Calculated properties

| Crystal | Space group | Theory | Result |
|---|---|---|---|
| tetragonal Ba2Pd4AuP3 | #115 | AM05 | conventional cell volume (Z = 1) 192.4 Å³ |
| cubic CuCo5S8 | #216 | r2SCAN | cell volume 838.9 Å³; number of atoms in the cell 56; volume per atom 14.98 Å³ |
| tetragonal CePt2GeSi | #129 | r2SCAN | unit cell volume (10 atoms) 184.5 Å³ |
| monoclinic Na3Zn2SbO6 | #12 | r2SCAN | unit-cell volume 265.9 Å³; number of formula units Z 2 |
| Rb2CrTiCl6 | C2 | r²SCAN+U+rVV10 | volume of the unit cell 1043 Å³; number of atoms in the cell 40 |
| V2Sn | I4/mmm | rev-vdW-DF2 | volume of the conventional unit cell 94.32 Å³; number of formula units Z 2 |
| tetragonal TiZnMg2 | #123 | r2SCAN | unit cell volume (4 atoms) 71.33 Å³ |
| cubic ThTl3 | #221 | PBEsol | unit cell volume 106.8 Å³; number of atoms in the cell 4 |
| InAl | Cmmm | optB86b-vdW | cell volume 89.11 Å³; number of formula units Z 2 |
| rhombohedral Zn2Sc3SbS8 | #166 | HSE06 | unit cell volume (hexagonal axes) 899.2 Å³; number of formula units Z 3 |
| Y2SSe2 | C2/m | PET-MAD-S 1.6 (machine-learned potential) | volume of the conventional unit cell 553.5 Å³; number of formula units Z 4; volume per atom 27.67 Å³ |
| MnPd2PtNi4 | P4/mmm | HSE06 | cell volume 108.4 Å³; number of formula units Z 1 |